ZnMgO2 (Cm, monoclinic); SevenNet-0 (machine-learned potential); unit cell volume 197.2 Å³; number of atoms in the cell 16
BaSbO2Cl (Cmcm, orthorhombic); r2SCAN; unit cell volume 421.3 Å³; number of formula units Z 4
Ge2OBr2 (C2/m, monoclinic); r2SCAN+rVV10; unit cell volume (Z = 4) 549.6 Å³
PdNdCd (P-62m, hexagonal); PBEsol; unit cell volume (Z = 3) 200.3 Å³
PbCu2Ge3As6 (P1, triclinic); MACE-MPA-0 (machine-learned potential); unit cell volume 286.5 Å³; number of atoms in the cell 12
NbVP2 (P-3m1, trigonal); PET-OMat-S (machine-learned potential); cell volume V (Z = 1) 59.10 Å³
TaNb4C5 (Immm); r2SCAN; volume of the unit cell 224.4 Å³; number of formula units Z 2; volume per atom 11.22 Å³
RuAl5 (Amm2); PBEsol; unit cell volume 180.0 Å³; number of formula units Z 2
CsCl-type NaH; r2SCAN; conventional cell volume (2 atoms) 25.22 Å³
anti-CdI2-type Ti2O (P-3m1, trigonal); r2SCAN; cell volume 36.32 Å³; number of atoms in the cell 3
L12 In3Y; rSCAN; conventional cell volume (Z = 1) 97.72 Å³
GaCo4Ni3 (P4/mmm, tetragonal); PBEsol; cell volume (Z = 1) 85.72 Å³; volume per atom 10.71 Å³
In4BAsSb4 (R-3m, rhombohedral); r2SCAN; volume of the conventional unit cell (hexagonal axes) 739.5 Å³; number of atoms in the cell 30; volume per atom 24.65 Å³
CaGeSeO6 (P312, trigonal); r2SCAN; unit cell volume 105.0 Å³; number of formula units Z 1
Zr3B2CS2 (P3m1); r2SCAN; cell volume 123.6 Å³; number of formula units Z 1; volume per atom 15.45 Å³
Sr2AgGa (Fm-3m); r2SCAN-L; conventional cell volume 471.8 Å³; number of formula units Z 4
SrPuO2(TeO3)2 (C2/m); r2SCAN+rVV10; conventional cell volume 382.1 Å³; number of atoms in the cell 24
ZnO (P42/mnm); AM05; unit cell volume (8 atoms) 99.19 Å³
HgCoSe4C4N4 (I-4, tetragonal); r2SCAN; conventional cell volume 619.6 Å³; number of atoms in the cell 28
Sn2Cu5Ag4Sb (Cm, monoclinic); r2SCAN; cell volume V (Z = 2) 395.5 Å³
Sr3AsBr3 (Pm-3m, cubic); r2SCAN; unit-cell volume 244.9 Å³; number of formula units Z 1; volume per atom 34.99 Å³
RuNb7 (I4/mmm, tetragonal); vdW-DF-cx; unit cell volume 270.9 Å³; number of formula units Z 2
Bi3In4SbS4 (P1, triclinic); r2SCAN+rVV10; cell volume V 357.9 Å³; number of formula units Z 1
Mg2Ag4Ge2Te5S3 (P1, triclinic); PBEsol; cell volume 435.5 Å³; number of atoms in the cell 16